{"compound": "CuAc₂CsSeS₃", "space_group": "Cmcm, no. 63", "system": "element: Cu", "method": "PBEsol, harmonic, at constant volume", "harmonic Cv(298 K) from PBEsol [J/(mol K)]": 190.4}